Computed values

## ZnO-SnO2 glass (molar ratio 52:48)
r2SCAN+rVV10 results
remark: a learned potential made the glass
harmonic heat capacity at 500 K: 0.487 J/(g K)
harmonic heat capacity at 600 K: 0.502 J/(g K)

## Al2O3-Y2O3 glass (molar ratio 85:15)
r2SCAN+rVV10 results
remark: a learned potential made the glass
harmonic heat capacity at 500 K: 0.872 J/(g K)
harmonic heat capacity at 600 K: 0.915 J/(g K)

## non-crystalline Co52Fe33B15 (at.%)
r2SCAN results
remark: a learned potential made the glass
harmonic heat capacity at 500 K: 0.468 J/(g K)
harmonic heat capacity at 600 K: 0.476 J/(g K)

## SiO2–CaO glass (83 mol% SiO2, 17 mol% CaO)
r2SCAN+rVV10 results
remark: a learned potential made the glass
harmonic heat capacity at 500 K: 0.947 J/(g K)
harmonic heat capacity at 600 K: 1.01 J/(g K)

## amorphous Si68Nb27La5 oxide
r2SCAN+rVV10 results
remark: a learned potential made the glass; the cells have voids
harmonic heat capacity at 500 K: 0.745 J/(g K)
harmonic heat capacity at 600 K: 0.788 J/(g K)

## TiO2–Bi2O3 glass (71 mol% TiO2, 29 mol% Bi2O3)
r2SCAN+rVV10 results
remark: a learned potential made the glass
harmonic heat capacity at 100 K: 0.163 J/(g K)
harmonic heat capacity at 150 K: 0.236 J/(g K)
harmonic heat capacity at 200 K: 0.292 J/(g K)
harmonic heat capacity at 250 K: 0.333 J/(g K)
harmonic heat capacity at 300 K: 0.362 J/(g K)
harmonic heat capacity at 400 K: 0.399 J/(g K)

## non-crystalline Ni63B37 (at.%)
r2SCAN results
remark: a learned potential made the glass
harmonic heat capacity at 100 K: 0.223 J/(g K)
harmonic heat capacity at 150 K: 0.331 J/(g K)
harmonic heat capacity at 200 K: 0.405 J/(g K)
harmonic heat capacity at 250 K: 0.456 J/(g K)
harmonic heat capacity at 300 K: 0.492 J/(g K)
harmonic heat capacity at 400 K: 0.535 J/(g K)

## C69Si31 glass (ρ = 2.896 g/cm³)
r2SCAN+rVV10 results
remark: a learned potential made the glass
harmonic heat capacity at 100 K: 0.148 J/(g K)
harmonic heat capacity at 150 K: 0.307 J/(g K)
harmonic heat capacity at 200 K: 0.465 J/(g K)
harmonic heat capacity at 250 K: 0.609 J/(g K)
harmonic heat capacity at 300 K: 0.735 J/(g K)
harmonic heat capacity at 400 K: 0.931 J/(g K)